According to HSE06, the (010) surface of SrLaGaS4 (space group P21/m) (ending in S over SrLaGaS2, from the bulk band edges) has a surface ionisation energy of 6.3 eV. According to r²SCAN, GeP (110) (space group P4₂/m) has a surface ionisation energy of 5.7 eV. According to r²SCAN, the point defect Vac_Zn× in AlScYZn (space group F-43m) (under zinc-rich conditions) has a formation energy of 1.4 eV. According to DD-RSH-CAM, the point defect Al_Mg in BaMgO₇Si₂Sr (space group P2₁) has a (+1/-1) CTL above the VBM of 7.73 eV and a (+1/-1) CTL below the CBM of 0.89 eV. According to r²SCAN, CuAu-ordered CuInS₂ (space group P-4m2) has an ε_∞ of 9.06, a vibrational part of the static dielectric constant of 3.07, an optical index n of 3.01, an optical birefringence of 0.136, a reflectivity below the band gap of 0.251 and an optical polarizability of 14.8 Å³ per formula unit. Experiment gives CuInS2 (I-42d) an electronic permittivity of 6.3 (298 K, from refractive index squared) and a size of the birefringence of 0.0082 (ne < no). Experiment gives CuInS2 (chalcopyrite, I-42d) a refractive index of 2.6. At the r²SCAN level, B₃Ir₂ (space group P6₃/mmc) shows a calculated bandgap energy of 0.0 eV. At the r²SCAN+rVV10 level, W3RhP2 (space group P-62m) shows a total magnetic moment per atom of 0.0 μB per atom. At the r²SCAN level, ScCoNiIn (space group F-43m) shows an imaginary dielectric function ε_2 (interband only) at 3 eV of 10 and an imaginary dielectric function ε_2 (interband only) at 5 eV of 8.7. According to HSE06, the point defect Vac_Al in Al₄As₄CdSe (space group R3m) (Wyck. 3a, frac. coords. 0 0 0.59) has a (0/-1) CTL above the VBM of 0.89 eV, a (0/-1) CTL below the CBM of 1.35 eV, a (-1/-2) CTL above the VBM of 0.91 eV and a (-1/-2) CTL below the CBM of 1.33 eV. At the r²SCAN+SOC level, CoMoTi₆ (space group I4/mmm) shows a Co orbital magnetic moment (spin quantization axis along c) of 0.042 Bohr magnetons. At the r²SCAN+rVV10 with HSE06 band edges level, trigonal MgCl₂(0001) on cubic SiC₂N₄(111) shows a valence band offset E_v(MgCl₂) − E_v(SiC₂N₄) of -1.42 eV and a conduction band offset E_c(MgCl₂) − E_c(SiC₂N₄) of 0.0145 eV. At the DD-RSH-CAM level, O vacancy in kyanite (Al2SiO5) (space group P-1) (site 2i at 0.44 0.72 0.94) (remark: further charges may be stable) shows a (+2/+1) CTL above the VBM of 4.35 eV, a (+2/+1) CTL below the CBM of 5.65 eV, a (+1/0) CTL above the VBM of 4.93 eV and a (+1/0) CTL below the CBM of 5.06 eV. According to a dielectric-dependent hybrid+SOC, the β-Al₀.₂₅In₀.₂₅Ga₁.₅O₃/β-Ga₂O₃ interface on a (−201) β-Ga₂O₃ substrate (remark: this method failed a lab check: barrier for holes) has a valence band offset E_v(β-Al₀.₂₅In₀.₂₅Ga₁.₅O₃) − E_v(β-Ga₂O₃) of 0.098 eV. At the PET-MAD-S 1.6 (machine-learned potential) level, Cd2SnGeP4 (space group I-4) shows a heat of formation of -0.2 eV per atom. At the r²SCAN+rVV10 level, the cubic TbTe(100)/trigonal Te(10-10) interface (remark: this method failed a lab check: work of separation) shows a work per unit area to separate the interface into two free surfaces of 1.58 J/m². At the r²SCAN level, magnesite (CMgO₃) (space group R-3c) shows a crystal density of 3.02 g cm⁻³, a formation energy with respect to competing phases of -150 meV per atom and an E_coh of 5.78 eV per atom. Experiment gives it a density of 2958 kg/m³, or 2.958 g/cm³ (293 K) and a cohesive energy of 2707.7 kJ/mol, or 5.6127 eV per atom (298.15 K, atomisation enthalpy at 298 K). At the r²SCAN level, Nb₆PtTa₃ (space group P2₁/m) shows a Ta 5d projected DOS at the Fermi level (states/eV per Ta atom) of 0.75, a Nb 4d projected DOS at the Fermi level (states/eV per Nb atom) of 0.80 and a Pt 5d projected DOS at the Fermi level (states/eV per Pt atom) of 0.29. According to r²SCAN+U+rVV10, Cl₆CrRbSr (space group P-31c) has an electron eff. mass (ab plane) of 28 m₀ and a m_e*[001] of 30 m₀. According to r²SCAN, IrTiZr (space group Imma) has a cell volume per atom of 18 Å³/atom. According to r²SCAN+SOC, CdZnTeSe (space group Cc) has an intrinsic carrier conc. (T = 600 K) of 1.1e+14 cm⁻³ and an intrinsic carrier conc. (T = 900 K) of 1.1e+16 cm⁻³. At the r²SCAN+rVV10 level, FeMnTe₄ (space group C2/m) shows a site-projected magnetic moment of Mn of 3.62 Bohr magnetons. At the r²SCAN level, Al₂F₈Hf (space group C2/m) (biaxial ε_∥ = -2%, (010) plane) shows a cell volume per atom of 13 Å³/atom. At the r²SCAN level, Ca2Pt4Al3Ge (space group P-4m2) shows an electric field gradient V_zz at Ca of 1.23 ×10²¹ V/m², an asymmetry parameter of the electric field gradient at Ca of 0.50, a magnitude of C_Q(Ca) of 1.22 MHz, a highest NQR transition frequency for Ca of 0.254 MHz, an electric field gradient V_zz at Ge of -2.16 ×10²¹ V/m² and an asymmetry parameter of the electric field gradient at Ge of 0.00. At the r²SCAN level, GaPt₂ScSr (space group I-4m2) shows a Sc 3d orbital occupancy per atom of 1.8, a scandium 3d band centre (filled states only, Fermi level at zero) of -2.75 eV, a Pt 5d orbital occupancy per atom of 9.1, a platinum 5d band centre (filled states only, Fermi level at zero) of -3.60 eV, a Ga 4s orbital occupancy per atom of 1.4 and a gallium 4s band centre (filled states only, Fermi level at zero) of -6.66 eV. At the r²SCAN+rVV10 level, Fm-3m ScN(100) on P-4m2 AlInP2(112) [zincblende (110)] shows a work per unit area to separate the interface into two free surfaces of 0.707 J/m², a shortest nearest-neighbour distance across the interface of 1.95 Å and a dipole-induced potential shift at the interface of -1.81 eV. At the r²SCAN level, anti-K2NiF4-type As₂Ca₄O (101) (top layer half a layer of CaO, then Ca, from the bulk band edges) shows a conduction band minimum below the vacuum level of 1.2 eV. At the r²SCAN+SOC level, Co₃GeMg₂ (space group P6₃/mmc) shows a Co orbital magnetic moment (spin quantization axis along c) of 0.089 Bohr magnetons and a μ_orb of Co (spins ∥ a) of 0.066 Bohr magnetons. At the r²SCAN level, Ca₂MoN₃ (space group P-1) shows a constant-volume specific heat (Cv, 298 K) of 0.539 J/(g K). According to AM05, NaLi2BrI2 (space group I4/mmm) (at 1 GPa) has a lowest zone-centre optic mode frequency (negative when imaginary) of 44.86 cm^-1, a mean electronic dielectric constant ε_∞ of 3.774, a direction-averaged n(0) of 1.943 and a signed birefringence (n_ε − n_ω) of -0.025. According to r²SCAN, BiK₃O₉Pu₂ (space group Cm) has a total magnetic moment per atom of 0.0 μB per atom. At the r²SCAN+rVV10 level, the rhombohedral Sr₂NBr(10-14)/orthorhombic LaAsTe(001) interface shows a work per unit area to separate the interface into two free surfaces of 0.963 J/m², a shortest nearest-neighbour distance across the interface of 2.28 Å and a dipole-induced potential shift at the interface of -1.28 eV. At the r²SCAN with HSE06 band edges level, the point defect Dy_Ba in BaO₈P₂Zn₂ (space group P2₁/c) (at the allowed chemical potentials that minimize its formation energy) shows a ΔH_f (E_F = E_VBM + E_g/2) of 1.14 eV.